Simulation summary

Ni12ZnB5 in Immm by r2SCAN meta-GGA → elastic tensor component C11 377 GPa, elastic tensor component C12 158 GPa, elastic tensor component C13 176 GPa, elastic tensor component C22 366 GPa, elastic tensor component C23 160 GPa, elastic tensor component C33 391 GPa
SmPdSi in Pnma by r2SCAN meta-GGA → V_zz(Pd) 5.81 ×10²¹ V/m², η_Q(Pd) 0.49, unsigned quadrupole coupling constant (QCC) of Pd 92.8 MHz, highest pure quadrupole resonance frequency of palladium 26.7 MHz, V_zz(Si) 2.44 ×10²¹ V/m², η_Q(Si) 0.01